Simulation summary

crystal  space group  method  principal component of the electric field gradient at the cobalt site [×10²¹ V/m²]  η$_{Q}$(Co)  magnitude of C$_{Q}$(Co) [MHz]  Co NQR frequency ν$_{NQR}$ (highest line) [MHz]
Na$_{3}$Li$_{3}$CoF$_{8}$  C2/m, no. 12  r2SCAN+U  10.6  0.16  107  23.0